First-principles data

When monoclinic AmLiO8W2 (P2/c, #13) is calculated with r²SCAN, the electron band mass is 3.80 m0. We ran r²SCAN on delafossite CuScO2 (R-3m) and found that its electron band mass is 0.75 m0.